DFT results

## MnCrHf2 (space group #225)
WC results
total magnetic moment per atom: 0.65 μB/atom

## AuIrCa6Sr2 (space group #225)
r2SCAN results
EFG Vzz (Sr): 0.00 ×10²¹ V/m²
EFG Vzz (Ca): -4.08 ×10²¹ V/m²
asymmetry parameter η of the Ca EFG tensor: 0.00
abs(CQ) for Ca: 4.03 MHz
frequency of the uppermost Ca NQR line: 0.863 MHz
EFG Vzz (Ir): 0.00 ×10²¹ V/m²

## LaSc2Cu6 (space group P6/mmm)
r2SCAN results
shear modulus: 21.8 GPa
Young's modulus E: 60.2 GPa
Poisson ratio: 0.38
mass density: 6.60 g/cm³
incompressibility K: 77.9 GPa
universal anisotropic index: 0.39

## SnSc3Cs3S8 (space group #166)
r2SCAN+rVV10 results
hole effective mass in the ab plane: 0.62 mₑ
hole eff. mass (c direction): 9.6 mₑ

## ZrCu2Te3 (space group #11)
r2SCAN+rVV10 results
volume-normalized absorption cross section of a small nanosphere in water (400–700 nm): 8.6 μm²/μm³
volume-normalized absorption cross section of a small nanosphere in water (700–1350 nm): 2.5 μm²/μm³

## Zn3Co2Hf3 (space group #189)
r2SCAN results
remark: metallic, and in good metals electrons carry most of the heat
bulk-to-shear modulus ratio: 2.86
longitudinal speed of sound: 4.13 km/s
shear sound velocity: 2.02 km/s
Debye-averaged speed of sound: 2.27 km/s
ΘD: 267 K
theoretical minimum κL: 0.71 W/m-K

## Al3InAs3Sb (space group #1), neutral antimony on the aluminum site (Sb_Al) (next to 2 As and 2 Sb), 32-atom supercell, referenced to the pure elements
PBEsol results
defect formation energy: 2.12 eV

## RhTiAs (space group #62)
r2SCAN results
As rms displacement from equilibrium along a, ⟨u_a²⟩^(1/2), at 298 K: 0.067 Å
RMS atomic displacement (As, b axis, 298 K): 0.065 Å
√⟨u_c²⟩ of As at 298 K: 0.066 Å

## AgLiSO4(100) (space group #82), 7.6 Å thick film
r2SCAN results
surface electron affinity χ: 3.52 eV

## GaInIr2 (space group #123)
MACE-MPA-0 (machine-learned potential) results
lowest optical-branch frequency at the BZ center (negative for an imaginary mode): 57.25 1/cm

## ZnPdSr2 (space group #160)
r2SCAN+rVV10 results
bulk modulus K: 27 GPa

## YAP (AlYO3), oxygen self-interstitial (O_i)
HSE06 results
remark: further charges may be stable
donor level (+/0) above Ev: 0.82 eV
donor level (+/0) below Ec: 6.61 eV
transition level (0/2−) above Ev: 3.89 eV
transition level (0/2−) below Ec: 3.54 eV

## In5Y2Ge (space group #47)
r2SCAN results
formation energy per atom: -0.50 eV per atom

## HfCuF6 (space group #12)
r2SCAN+U results
calculated smallest direct gap: 3.05 eV

## orthorhombic Ca3SiO(100)/orthorhombic PbCl2(100) junction
r2SCAN+rVV10 results
ideal work of separation: 1.23 J/m^2
shortest interatomic distance across the interface: 2.68 Å
interface dipole potential: -2.32 eV

## Sr2Ni3CuGe2 (space group P3m1)
r2SCAN results
cell volume per atom: 19.3 Å³ per atom

## ZnGeAsP (space group #9)
r2SCAN with spin–orbit coupling results
undoped electrical conductivity over relaxation time along the best-conducting direction at 600 K: 0.00011 ×10¹⁸ per Ω m s
undoped electrical conductivity over relaxation time along the best-conducting direction at 900 K: 0.0096 ×10¹⁸ per Ω m s
undoped σ/τ along the second-best conducting axis at 600 K: 0.00010 ×10¹⁸ per Ω m s
undoped σ/τ along the second-best conducting axis at 900 K: 0.0091 ×10¹⁸ per Ω m s
lowest principal conductivity over scattering time at 600 K without doping: 9.1e-05 ×10¹⁸ per Ω m s
lowest principal conductivity over scattering time at 900 K without doping: 0.0089 ×10¹⁸ per Ω m s

## Ni4BiSb12 (space group Im-3)
r2SCAN results
second-order elastic constant C11: 149 GPa
second-order elastic constant C12: 46.4 GPa
second-order elastic constant C44: 27.7 GPa

## TiOCl (space group Pmmn)
RPBE results
remark: it relaxed far from the starting structure
spin contribution to the Ti magnetic moment: 0.35 μB

## MgBa4Si2N6 (space group #70), potassium substituting for barium (K_Ba), 16g site at (0.12, 0.12, 0.47)
r2SCAN with HSE06 band edges results
remark: further charges may be stable
zero-phonon line for electron capture in charge state 0: 2.10 eV
Franck–Condon relaxation energy on electron trapping by the 0 charge state: 0.58 eV
mean phonon energy Eph for capture of an electron by the 0 charge state: 66 meV
lower bound on the HR factor for electron capture at charge 0: 8.7
classical barrier for electron capture by multiphonon emission at a center of charge 0: 1.00 eV
PL band maximum ħω_max for radiative capture of a CBM electron in charge state 0: 1.52 eV

## Li3InP2O8 (space group #12)
r2SCAN results
formation energy per atom: -2.43 eV per atom

## NbLiO3 (space group #57)
r2SCAN results
electron effective mass for density of states calculations: 3.5 mₑ
conduction band effective density of states Nc at 300 K: 1.6e+20 per cm³
gap to the next-higher conduction band: 0.00 eV
hole eff. mass: 4.3 mₑ
hole DOS mass mdh: 7.9 mₑ
effective DOS Nv (T = 300 K): 5.5e+20 per cm³

## GaAsSb (Sb content 18.75%)/InGaAs (In content 75%) heterostructure, strained to InP (001)
HSE06 with spin–orbit coupling results
barrier height for electrons going from GaAs0.8125Sb0.1875 to In0.75Ga0.25As: -0.347 eV
barrier height for holes going from GaAs0.8125Sb0.1875 to In0.75Ga0.25As: 0.204 eV
calculated band gap Eg of GaAs0.8125Sb0.1875: 0.590 eV
calculated band gap Eg of In0.75Ga0.25As: 0.448 eV

## Zn3Cu2Sc2 (space group #12)
r2SCAN results
ε2^inter(3 eV): 9.5
ε2^inter(5 eV): 10